Computed values

PET-OMat-S (machine-learned potential) predicts that Ca2Si3O8 (C2/m) has a volume of the unit cell (26 atoms) of 278.5 Å³. DFT-PBEsol gives the vanadium palladium nitride V3PdN (Pm-3m) a unit cell volume of 58.87 Å³, a number of formula units Z of 1 and a volume per atom of 11.77 Å³. DFT-r2SCAN predicts that La2CuOsSi6 (Amm2) has a conventional cell volume of 360.4 Å³ and a number of atoms in the cell of 20. MACE-MPA-0 (machine-learned potential) gives ordered YAgSe0.25S0.75Te (Pm) a volume of the conventional unit cell of 425.3 Å³ and a number of atoms in the cell of 16. DFT-HSE06 predicts that SiC (Pm-3n) has a unit cell volume (12 atoms) of 150.5 Å³. PET-MAD-S 1.6 (machine-learned potential) gives CsRbIn2Br3F3 (R3m) a unit cell volume (hexagonal axes) of 841.5 Å³, a number of formula units Z of 3 and a volume per atom of 28.05 Å³. r²SCAN+rVV10 predicts that Ti2V2CN3 (Cmmm) has a cell volume V (16 atoms) of 146.0 Å³. revPBE gives rhombohedral BiFeO3 (R3c) (remark: not the ground state; doubtful) a unit cell volume (hexagonal axes, 30 atoms) of 404.2 Å³. MACE-MPA-0 (machine-learned potential) predicts that the magnesium ruthenium oxide Mg2Ru3O8 (C2/m) has a volume of the unit cell (26 atoms) of 298.3 Å³. DFT-PBEsol predicts that the Ni-Cu-Ag compound Ni9Cu2Ag (C2/m) (remark: doubtful: it relaxed to a cell whose proportions differ from the given one's by over 8%) has a unit-cell volume of 265.3 Å³, a number of atoms in the cell of 24 and a volume per atom of 11.06 Å³. DFT-r2SCAN gives the barium yttrium platinum phosphide BaYPt2P2 (P-3m1) a unit cell volume (6 atoms) of 129.3 Å³. HISS predicts that Al2Ga2N2AsSb (Pmm2) has a unit cell volume of 144.9 Å³, a number of atoms in the cell of 8 and a volume per atom of 18.11 Å³. DFT-r2SCAN gives the Ba-Ga-Sn compound BaGaSn2 (I4/mmm) a unit cell volume of 504.0 Å³, a number of atoms in the cell of 16 and a volume per atom of 31.50 Å³. r²SCAN+rVV10 predicts that the cesium aluminum sulfide CsAlS2 (C2/c) has a unit cell volume of 481.0 Å³ and a number of atoms in the cell of 16. DFT-r2SCAN predicts that Nd4Ti4O9Se5 (Amm2) has a cell volume of 764.3 Å³, a number of formula units Z of 2 and a volume per atom of 17.37 Å³. PET-MAD-S 1.6 (machine-learned potential) predicts that CaPbSO6 (P312) has a cell volume of 111.6 Å³ and a number of atoms in the cell of 9.